Calculated properties

PBEsol predicts that InAlP₂ (P-4m2) has a cell volume V of 182.3 Å³ and a number of atoms in the cell of 8.
PET-OMAD-S (machine-learned potential) predicts that Mg₂SSe (P3m1) has a cell volume V of 97.09 Å³ and a number of formula units Z of 1.
SG4 gives InGaPSb (R3m) a cell volume V (hexagonal axes) of 645.0 Å³ and a number of formula units Z of 6.
r2SCAN predicts that Ca8Ni3Au5 (Cmm2) has a cell volume V of 767.7 Å³, a number of atoms in the cell of 32 and a volume per atom of 23.99 Å³.
r2SCAN gives AlCu (P3m1) a cell volume V (4 atoms) of 54.01 Å³.
PET-OMat-S (machine-learned potential) predicts that TaTiC₂ (R-3m) has a cell volume V (hexagonal axes, 12 atoms) of 128.9 Å³.
HSE06+D3 gives C₈H₁₀FNO (P-1) a cell volume V (Z = 2) of 364.1 Å³.
r2SCAN+D4 predicts that NbSeBr₃ (P6₃/m) has a cell volume V of 375.4 Å³ and a number of atoms in the cell of 10.
r2SCAN gives Ca₂La₃Pd₄ (P2₁/c) a cell volume V of 474.3 Å³ and a number of atoms in the cell of 18.
rev-vdW-DF2 predicts that monoclinic WO₂ has a cell volume V of 134.5 Å³ and a number of formula units Z of 4.
r2SCAN predicts that Mn₅Sb₂O₁₂ (R-3) has a cell volume V (hexagonal axes) of 623.6 Å³ and a number of atoms in the cell of 57.
r2SCAN+U predicts that RbCdUBr₆ (P-31c) has a cell volume V of 711.5 Å³, a number of formula units Z of 2 and a volume per atom of 39.53 Å³.